DFT results

Q: What does r²SCAN give for HfCoRu2B [P4/mmm]?
A: The C_abs/V of a small sphere in water (400–700 nm) is 7.5 μm²/μm³ and the C_abs/V of a small sphere in water (700–1350 nm) is 4.4 μm²/μm³.

Q: What does r²SCAN give for RhAg2Zn5 [I4/mmm]?
A: The C_abs/V of a small sphere in water (400–700 nm) is 20 μm²/μm³ and the C_abs/V of a small sphere in water (700–1350 nm) is 3.9 μm²/μm³.

Q: What does r²SCAN give for NiRuIr [Ama2]?
A: The C_abs/V of a small sphere in water (400–700 nm) is 7.2 μm²/μm³ and the C_abs/V of a small sphere in water (700–1350 nm) is 2.1 μm²/μm³.

Task: estimate the r²SCAN result for Mg3Pd2Ga [Fd-3m].
Answer: C_abs/V of a small sphere in water (400–700 nm) 17 μm²/μm³ and C_abs/V of a small sphere in water (700–1350 nm) 5.4 μm²/μm³

Q: What does r2SCAN+U+rVV10 give for Fr2VI6 [R-3m]?
A: The C_abs/V of a small sphere in water (400–700 nm) is 6.3 μm²/μm³ and the C_abs/V of a small sphere in water (700–1350 nm) is 3.5 μm²/μm³.

Q: What does r²SCAN give for PrRuSn [Pnma]?
A: The C_abs/V of a small sphere in water (400–700 nm) is 13 μm²/μm³ and the C_abs/V of a small sphere in water (700–1350 nm) is 5.0 μm²/μm³.

Task: estimate the r²SCAN result for CuAu3In [Pmmn].
Answer: C_abs/V of a small sphere in water (400–700 nm) 24 μm²/μm³ and C_abs/V of a small sphere in water (700–1350 nm) 2.3 μm²/μm³

Q: What does r²SCAN give for Mg6ZnSb [Amm2]?
A: The C_abs/V of a small sphere in water (400–700 nm) is 7.4 μm²/μm³ and the C_abs/V of a small sphere in water (700–1350 nm) is 2.1 μm²/μm³.

Task: estimate the r²SCAN result for Y3MgCu4 [R-3m].
Answer: C_abs/V of a small sphere in water (400–700 nm) 29 μm²/μm³ and C_abs/V of a small sphere in water (700–1350 nm) 6.6 μm²/μm³

Task: estimate the r²SCAN result for La2YGaN [P4/mmm].
Answer: C_abs/V of a small sphere in water (400–700 nm) 20 μm²/μm³ and C_abs/V of a small sphere in water (700–1350 nm) 4.0 μm²/μm³

Task: estimate the r²SCAN result for Rh2AuZn9 [P4/mmm].
Answer: C_abs/V of a small sphere in water (400–700 nm) 21 μm²/μm³ and C_abs/V of a small sphere in water (700–1350 nm) 2.8 μm²/μm³

Task: estimate the r²SCAN result for La4CuGa [P2_1/m].
Answer: C_abs/V of a small sphere in water (400–700 nm) 17 μm²/μm³ and C_abs/V of a small sphere in water (700–1350 nm) 3.8 μm²/μm³

Task: estimate the r²SCAN result for Y3Au4Zn2 [Amm2].
Answer: C_abs/V of a small sphere in water (400–700 nm) 21 μm²/μm³ and C_abs/V of a small sphere in water (700–1350 nm) 6.5 μm²/μm³

Task: estimate the r²SCAN result for Ga5Sn [Immm].
Answer: C_abs/V of a small sphere in water (400–700 nm) 3.2 μm²/μm³ and C_abs/V of a small sphere in water (700–1350 nm) 1.0 μm²/μm³

Task: estimate the r²SCAN result for BaRh2Ga [R-3m].
Answer: C_abs/V of a small sphere in water (400–700 nm) 18 μm²/μm³ and C_abs/V of a small sphere in water (700–1350 nm) 5.2 μm²/μm³

Task: estimate the r²SCAN result for Cu3ZnSi [R-3m].
Answer: C_abs/V of a small sphere in water (400–700 nm) 16 μm²/μm³ and C_abs/V of a small sphere in water (700–1350 nm) 2.4 μm²/μm³

Task: estimate the r²SCAN result for SrAgIn11 [C2/m].
Answer: C_abs/V of a small sphere in water (400–700 nm) 6.4 μm²/μm³ and C_abs/V of a small sphere in water (700–1350 nm) 1.7 μm²/μm³

Task: estimate the r²SCAN result for InGa2 [Imma].
Answer: C_abs/V of a small sphere in water (400–700 nm) 4.3 μm²/μm³ and C_abs/V of a small sphere in water (700–1350 nm) 1.3 μm²/μm³

Task: estimate the r²SCAN result for LiLuCuAl [F-43m].
Answer: C_abs/V of a small sphere in water (400–700 nm) 13 μm²/μm³ and C_abs/V of a small sphere in water (700–1350 nm) 4.0 μm²/μm³

Q: What does r²SCAN give for Sr3Ga2Ge4 [C2/m]?
A: The C_abs/V of a small sphere in water (400–700 nm) is 9.2 μm²/μm³ and the C_abs/V of a small sphere in water (700–1350 nm) is 3.1 μm²/μm³.

Task: estimate the r²SCAN result for CeAm2O6 [P-3m1].
Answer: C_abs/V of a small sphere in water (400–700 nm) 6.9 μm²/μm³ and C_abs/V of a small sphere in water (700–1350 nm) 12 μm²/μm³

Task: estimate the r²SCAN result for TaRu [Cmmm].
Answer: C_abs/V of a small sphere in water (400–700 nm) 8.7 μm²/μm³ and C_abs/V of a small sphere in water (700–1350 nm) 4.4 μm²/μm³

Task: estimate the r²SCAN result for Hf3AuIn2 [P4/mmm].
Answer: C_abs/V of a small sphere in water (400–700 nm) 16 μm²/μm³ and C_abs/V of a small sphere in water (700–1350 nm) 5.8 μm²/μm³

Task: estimate the r²SCAN result for YCo2As2 [P4/nmm].
Answer: C_abs/V of a small sphere in water (400–700 nm) 16 μm²/μm³ and C_abs/V of a small sphere in water (700–1350 nm) 7.5 μm²/μm³

Q: What does r²SCAN give for Y3Cu2In9 [Immm]?
A: The C_abs/V of a small sphere in water (400–700 nm) is 11 μm²/μm³ and the C_abs/V of a small sphere in water (700–1350 nm) is 3.8 μm²/μm³.

Q: What does r²SCAN give for Ca5Au4Ga [P4/mmm]?
A: The C_abs/V of a small sphere in water (400–700 nm) is 40 μm²/μm³ and the C_abs/V of a small sphere in water (700–1350 nm) is 3.8 μm²/μm³.

Q: What does r²SCAN give for Y4Zn3Sn [R-3m]?
A: The C_abs/V of a small sphere in water (400–700 nm) is 14 μm²/μm³ and the C_abs/V of a small sphere in water (700–1350 nm) is 4.5 μm²/μm³.

Task: estimate the r²SCAN result for La2PdSn3 [Cm].
Answer: C_abs/V of a small sphere in water (400–700 nm) 16 μm²/μm³ and C_abs/V of a small sphere in water (700–1350 nm) 5.0 μm²/μm³

Q: What does r²SCAN give for CaLaAg2 [Fm-3m]?
A: The C_abs/V of a small sphere in water (400–700 nm) is 31 μm²/μm³ and the C_abs/V of a small sphere in water (700–1350 nm) is 10 μm²/μm³.

Task: estimate the r2SCAN+rVV10 result for Y6Ge3TeS2 [C2/m].
Answer: C_abs/V of a small sphere in water (400–700 nm) 16 μm²/μm³ and C_abs/V of a small sphere in water (700–1350 nm) 6.7 μm²/μm³

Q: What does r²SCAN give for SrAgAuZn2 [Imm2]?
A: The C_abs/V of a small sphere in water (400–700 nm) is 24 μm²/μm³ and the C_abs/V of a small sphere in water (700–1350 nm) is 3.3 μm²/μm³.

Task: estimate the r²SCAN result for V2RuSi [Ama2].
Answer: C_abs/V of a small sphere in water (400–700 nm) 9.5 μm²/μm³ and C_abs/V of a small sphere in water (700–1350 nm) 3.4 μm²/μm³